- Hf<sub>6</sub>CuAl<sub>2</sub> (space group P-62m, no. 189): r²SCAN mean atoms-in-molecules (AIM) basin volume for Hf 18.7 Å³, mean atoms-in-molecules (AIM) basin volume for Cu 20.4 Å³, mean atoms-in-molecules (AIM) basin volume for Al 22.4 Å³
- Pd<sub>5</sub>Au<sub>6</sub> (space group Cmmm, no. 65): r²SCAN mean atoms-in-molecules (AIM) basin volume for Pd 15.1 Å³, mean atoms-in-molecules (AIM) basin volume for Au 18.9 Å³
- CsPa(AsO<sub>4</sub>)<sub>2</sub> (space group P-3m1, no. 164): r²SCAN mean atoms-in-molecules (AIM) basin volume for Cs 38.6 Å³, mean atoms-in-molecules (AIM) basin volume for Pa 15.8 Å³, mean atoms-in-molecules (AIM) basin volume for As 8.3 Å³, mean atoms-in-molecules (AIM) basin volume for O 18.8 Å³
- La<sub>2</sub>Rh<sub>2</sub>Zn (space group P4/mbm, no. 127): r²SCAN mean atoms-in-molecules (AIM) basin volume for La 21.5 Å³, mean atoms-in-molecules (AIM) basin volume for Rh 23.3 Å³, mean atoms-in-molecules (AIM) basin volume for Zn 21.3 Å³
- C<sub>15</sub>H<sub>13</sub>Cl<sub>2</sub>CoN<sub>5</sub>S (space group P-1, no. 2): r2SCAN+rVV10 mean atoms-in-molecules (AIM) basin volume for Co 12.0 Å³, mean atoms-in-molecules (AIM) basin volume for C 10.8 Å³, mean atoms-in-molecules (AIM) basin volume for N 13.0 Å³, mean atoms-in-molecules (AIM) basin volume for H 6.3 Å³, mean atoms-in-molecules (AIM) basin volume for S 28.1 Å³, mean atoms-in-molecules (AIM) basin volume for Cl 33.7 Å³
- La2MnCo2 (space group Immm): r²SCAN mean atoms-in-molecules (AIM) basin volume for La 23.1 Å³, mean atoms-in-molecules (AIM) basin volume for Mn 17.9 Å³, mean atoms-in-molecules (AIM) basin volume for Co 19.5 Å³
- Sc<sub>6</sub>CoRu (space group I4/mmm, no. 139): r²SCAN mean atoms-in-molecules (AIM) basin volume for Sc 18.2 Å³, mean atoms-in-molecules (AIM) basin volume for Co 25.3 Å³, mean atoms-in-molecules (AIM) basin volume for Ru 31.6 Å³
- Y2MgIr4Ga3 (space group P-4m2): r²SCAN mean atoms-in-molecules (AIM) basin volume for Y 15.4 Å³, mean atoms-in-molecules (AIM) basin volume for Mg 5.6 Å³, mean atoms-in-molecules (AIM) basin volume for Ir 25.9 Å³, mean atoms-in-molecules (AIM) basin volume for Ga 13.9 Å³